{"compound": "Y2ScNiCu2Al3", "space_group": "Amm2", "method": "r2SCAN", "4d-projected local density of states at the Fermi level per eV per yttrium atom": 1.03, "3d-projected local density of states at the Fermi level per eV per scandium atom": 1.16, "3d-projected local density of states at the Fermi level per eV per nickel atom": 0.43, "3d-projected local density of states at the Fermi level per eV per copper atom": 0.11, "3p-projected local density of states at the Fermi level per eV per aluminum atom": 0.67}
{"compound": "CsMoAs2O8", "space_group": "P-1", "method": "HSE06", "magnitude of the largest Mo magnetic moment within atomic spheres [μB]": 0.52}
{"compound": "Rh6ZnIn5", "space_group": "Cmmm", "method": "r2SCAN", "electric field gradient Vzz at Zn [×10²¹ V/m²]": 0.30, "Zn-site field-gradient asymmetry parameter": 0.82, "modulus of the zinc nuclear quadrupole coupling e²Qq/h [MHz]": 0.877, "highest zero-field quadrupole resonance frequency of the Zn nuclei [MHz]": 0.239}
{"compound": "rubidium tin arsenide Rb2SnAs2", "space_group": "Ibam", "system": "(110)-oriented surface, top layer Rb, then As", "method": "r2SCAN+rVV10", "scalar surface stress ½ Tr f (positive if tensile) [N/m]": 0.1}
{"compound": "gold tantalum selenide Au3TaSe4", "space_group": "P-43m", "method": "HSE06", "theoretical electronic band gap [eV]": 1.29}
{"compound": "barium magnesium hafnium sulfide Ba2MgHfS5", "space_group": "Cmc2_1", "method": "r2SCAN+rVV10 and r2SCAN", "k²_max (thickness-shear mode) [%]": 1.5, "max. e31,f (clamped film) [C m⁻²]": 0.38, "maximum energy harvesting figure of merit [GPa]": 1.2}
{"compound": "iron titanium tantalum oxide FeTiTaO6", "space_group": "P4_2nm", "method": "r2SCAN+U and HSE06", "stiffness matrix element C11 [GPa]": 289, "stiffness matrix element C12 [GPa]": 194, "stiffness matrix element C13 [GPa]": 161, "stiffness matrix element C33 [GPa]": 467, "stiffness matrix element C44 [GPa]": 113, "stiffness matrix element C66 [GPa]": 213}
{"compound": "CaVMnP2", "space_group": "I-4m2", "method": "MACE-MPA-0 (machine-learned potential)", "remark": "doubtful: it relaxed to a cell whose proportions differ from the given one's by over 8%", "lowest q = 0 optical phonon frequency ν_opt (minus sign if imaginary) [cm^-1]": 130.1}
{"compound": "zirconium ruthenium oxide Zr15RuO32", "space_group": "P1", "method": "r2SCAN", "mass per unit volume [g cm⁻³]": 6.12, "E_hull (compound itself excluded from the hull) [meV/atom]": 49, "E_coh [eV per atom]": 7.34}
{"compound": "Ba2InTiS5", "space_group": "Cmc21", "method": "r2SCAN+rVV10", "electron effective mass me* along the a direction [mₑ]": 12}
{"compound": "zinc iron rhodium oxide Zn2FeRh3O8", "space_group": "R-3m", "method": "r2SCAN+U", "energy separation to the next valence band of the same spin [eV]": 0.06}
{"compound": "C-type Sc2O3", "system": "O self-interstitial (O_i)", "method": "HSE06", "ZPL of the conduction-band-to-defect transition (initial charge state +1) [eV]": 4.81, "reorganization energy for electron capture by the q = +1 defect [eV]": 1.41, "mean phonon energy ħω for electron capture at q = +1 [meV]": 92, "S (Huang–Rhys, lower bound) for e⁻ capture at q = +1": 15.3, "classical electron capture barrier ΔEb (initial charge +1) [eV]": 2.06, "peak emission energy Eem for electron capture at charge +1 (if radiative) [eV]": 3.41}
{"compound": "yttrium scandium molybdenum carbide YScMo2C3", "space_group": "Cm", "method": "r2SCAN", "mean Bader atomic volume of yttrium [Å3]": 14.1, "mean Bader atomic volume of scandium [Å3]": 10.7, "mean Bader atomic volume of molybdenum [Å3]": 16.3, "mean Bader atomic volume of carbon [Å3]": 13.6}
{"compound": "Yb2PdPtSb2", "space_group": "Pmn21", "system": "2 + 2 superlattice", "method": "HSE06", "theoretical electronic band gap [eV]": 0.00}
{"compound": "strontium nickel germanide SrNiGe2", "space_group": "Cmcm", "system": "(001)-oriented surface, 6.3 Å film", "method": "r2SCAN", "mean nearest-neighbor separation [Å]": 2.598, "film thickness t from the outermost nuclear positions [Å]": 4.417, "min. internuclear distance [Å]": 2.327}
{"compound": "cobalt gallium rhodium oxide CoGaRhO4", "space_group": "P4_122", "method": "r2SCAN+U", "me* [mₑ]": 0.80}